Computed values

formula  space group  expt.  functional  result
Cl8CsScSn2  No. 147  -  r2SCAN+rVV10  energy above hull 41 meV/atom; cohesive energy 3.71 eV/atom; density 3.30 g/cm³; formation energy with spin-orbit coupling -1.833 eV/atom
Ca2CmO4  Pbam  -  r2SCAN  energy above hull 20 meV/atom; cohesive energy 5.87 eV/atom; density 6.51 g/cm³; net moment 0.00 μB per formula unit; formation energy with spin-orbit coupling -3.149 eV/atom
Ag2AlBiSe4  No. 31  -  r2SCAN+rVV10  energy above hull 83 meV/atom; cohesive energy 3.37 eV/atom; density 5.95 g/cm³; formation energy with spin-orbit coupling -0.410 eV/atom
N2NiSe2  No. 12  -  r2SCAN+rVV10  energy above hull 43 meV/atom; cohesive energy 4.16 eV/atom; density 4.08 g/cm³
H8N2O8S2  No. 14  density 1.982 g/cm³ (single crystal, measured density)  r2SCAN+rVV10  energy above hull 126 meV/atom; cohesive energy 3.79 eV/atom; density 2.10 g/cm³
Rb2SrRu2O7  I4/mmm  -  r2SCAN  energy above hull 2 meV/atom; cohesive energy 4.69 eV/atom; density 5.61 g/cm³
CuScSrTe3  No. 11  -  r2SCAN+rVV10  energy above hull 0.0 meV/atom; cohesive energy 4.27 eV/atom; density 5.62 g/cm³; formation energy with spin-orbit coupling -1.295 eV/atom
CoRh2TiO6  R3  -  r2SCAN+U  energy above hull 33 meV/atom; density 6.50 g/cm³
Na8O18Si6Sn  No. 166  -  r2SCAN  energy above hull 0.0 meV/atom; cohesive energy 5.36 eV/atom; density 3.18 g/cm³; formation energy with spin-orbit coupling -2.602 eV/atom
Ac3BrO4  No. 63  -  r2SCAN  energy above hull 11 meV/atom; cohesive energy 6.39 eV/atom; density 7.38 g/cm³; formation energy with spin-orbit coupling -3.476 eV/atom
AlH5C6OCl2  No. 2  -  r2SCAN+rVV10  energy above hull 161 meV/atom; cohesive energy 5.04 eV/atom; density 1.68 g/cm³
Br12HgLa7  No. 148  -  r2SCAN+rVV10  energy above hull 45 meV/atom; cohesive energy 4.29 eV/atom; density 5.23 g/cm³; formation energy with spin-orbit coupling -1.896 eV/atom
Li4ZrIrO6  C2  -  r2SCAN  energy above hull 39 meV/atom; cohesive energy 5.23 eV/atom; density 5.91 g/cm³; formation energy with spin-orbit coupling -2.231 eV/atom; cohesive energy with spin-orbit coupling 5.17 eV/atom
LiMoO2  R-3m  -  r2SCAN+U  energy above hull 0.0 meV/atom; density 5.51 g/cm³
AgGaS4Si  No. 82  -  r2SCAN  energy above hull 0.0 meV/atom; cohesive energy 3.86 eV/atom; density 3.58 g/cm³
NpPS4  No. 142  -  r2SCAN  energy above hull 0.0 meV/atom; cohesive energy 4.42 eV/atom; density 4.53 g/cm³; formation energy with spin-orbit coupling -1.121 eV/atom